Crystal	Symmetry	Theory	Result
orthorhombic Au₂PtMg₆	Immm, #71	r²SCAN	states at the Fermi level per eV per atom of its element (Pt 5d) 0.13; states at the Fermi level per eV per atom of its element (Au 5d) 0.034
CaTiIr2Al	I-4m2	r²SCAN	states at the Fermi level per eV per atom of its element (Ca 3d) 0.26; states at the Fermi level per eV per atom of its element (Ti 3d) 0.86; states at the Fermi level per eV per atom of its element (Ir 5d) 0.28; states at the Fermi level per eV per atom of its element (Al 3p) 0.26